{"compound": "K1 O3 Os1", "space_group": "P6₃/mmc", "method": "DFT-r2SCAN", "magnetic polarization (J = μ_0M) from r2SCAN [T]": 0.00}